Au$_{8}$Ag$_{4}$Si in Pmm2 / r²SCAN / N(E$_{F}$) with SOC: 0.28 per eV per atom
Zn$_{5}$IrRh$_{4}$ in P4/mmm / r²SCAN / Fermi-level DOS projected onto Rh 4d orbitals (per eV per Rh atom): 0.75 / Fermi-level DOS projected onto Ir 5d orbitals (per eV per Ir atom): 1.15 / Fermi-level DOS projected onto Zn 3d orbitals (per eV per Zn atom): 0.027
Ta2VS6 in C2/m / r2SCAN+rVV10 / mean atoms-in-molecules (AIM) charge on Ta: 2.12 e / mean atoms-in-molecules (AIM) charge on V: 1.43 e / mean atoms-in-molecules (AIM) charge on S: -0.95 e
Zn$_{22}$Hf in Fd$\bar{3}$m / r²SCAN / avg. Bader vol. (Hf): 15.3 Å³ / avg. Bader vol. (Zn): 14.5 Å³
Nb$_{5}$Sr$_{2}$O$_{9}$ in P4/mmm / r²SCAN / imaginary part of the interband dielectric function at 0.5 eV: 1.6 / imaginary part of the interband dielectric function at 0.75 eV: 8.3 / imaginary part of the interband dielectric function at 1 eV: 13 / imaginary part of the interband dielectric function at 1.25 eV: 12 / imaginary part of the interband dielectric function at 1.5 eV: 12 / imaginary part of the interband dielectric function at 2 eV: 7.5
SnAuSc in P6$_{3}$mc / r2SCAN+D3(BJ)-ATM / electronic DOS in a window of about ±0.2 eV centered on the Fermi energy: 0.224 states/eV per atom
SnIn$_{4}$Mg$_{4}$ in I4/mmm / r²SCAN / cell volume per atom: 23.5 Å³ per atom
Ga$_{4}$Pt$_{2}$Ba in Immm / r²SCAN / density of states at the Fermi energy: 0.33 per eV per atom